Calculated properties

- AlTa$_3$S$_6$ in P6$_3$/mcm: r2SCAN cell volume (Z = 2) 347.8 Å³
- YH2Cl in P6/mmm: r2SCAN cell volume (4 atoms) 67.02 Å³
- NbWSSe$_3$ in P3m1: GFN1-xTB (tight binding) cell volume (6 atoms) 107.0 Å³
- Cu$_9$Ta$_{16}$O$_{48}$ in Fmmm: r2SCAN+U cell volume (292 atoms) 3422 Å³, volume per atom 11.72 Å³
- SnSb$_6$Te$_{10}$ in R$\bar{3}$m: rVV10 cell volume (hexagonal axes) 1739 Å³, number of atoms in the cell 51, volume per atom 34.10 Å³
- SrAg2Te2 in P-3m1: MACE-MPA-0 (machine-learned potential) cell volume 150.1 Å³, number of formula units Z 1
- Si$_2$SnGe in P$\bar{4}$m2: PBE cell volume (4 atoms) 99.51 Å³, volume per atom 24.88 Å³
- CaV$_2$O$_6$ in C2/m: GAM cell volume 275.4 Å³, number of atoms in the cell 18
- benitoite (BaTiSi$_3$O$_9$): r2SCAN cell volume 376.1 Å³, number of formula units Z 2, volume per atom 13.43 Å³
- La$_2$MnAlO$_6$ in P4/mmm: r2SCAN+U cell volume (Z = 1) 114.1 Å³
- HfCoSi in Pnma: PET-OMat-S (machine-learned potential) cell volume 173.5 Å³, number of formula units Z 4
- c-BP: PBEsol cell volume 92.41 Å³, number of atoms in the cell 8, volume per atom 11.55 Å³
- V9S8 in P1: r2SCAN cell volume 280.7 Å³, number of formula units Z 1
- MgZnSe$_2$ in Cm: MACE-MPA-0 (machine-learned potential) cell volume (16 atoms) 408.2 Å³, volume per atom 25.51 Å³
- Sr$_8$CoBi$_3$N$_3$ in P4/mmm: r2SCAN+rVV10 cell volume (15 atoms) 399.4 Å³
- NaLi3F4 in Pm-3m: PBE cell volume 78.69 Å³, number of formula units Z 1
- La2Li3AlGa4 in P-4m2: r2SCAN cell volume (10 atoms) 202.3 Å³
- Sn2HfGe3Se12 in P1: r2SCAN cell volume (18 atoms) 537.2 Å³
- cubic CaZrF$_6$: r2SCAN cell volume (32 atoms) 621.4 Å³
- Cu$_2$Mo$_2$Te$_5$ in P2$_1$/m: r2SCAN+rVV10 cell volume (18 atoms) 418.3 Å³
- KAg2AsCl6 in R-3: PET-MAD-S 1.6 (machine-learned potential) cell volume (hexagonal axes, Z = 3) 863.5 Å³
- WSnO$_4$ in P2$_1$3: CHGNet 0.3.0 (machine-learned potential) cell volume 477.4 Å³, number of atoms in the cell 24, volume per atom 19.89 Å³
- CuAl in P6$_3$/mmc: PET-OMat-S (machine-learned potential) cell volume 54.32 Å³, number of atoms in the cell 4
- SrFe$_2$Al$_3$ in Cmcm: r2SCAN cell volume (Z = 4) 447.4 Å³, volume per atom 18.64 Å³